Computed values

Compound; Space group; Method; Result
Ac2AsH2I; P-3m1; r2SCAN; bulk modulus 49 GPa
Sm3Rh2; R-3; r2SCAN; "shear modulus 19.7 GPa; Young's modulus 54.1 GPa; Poisson ratio 0.37; density 8.94 g/cm³; hydrostatic bulk modulus 71.1 GPa; universal anisotropy index 0.12"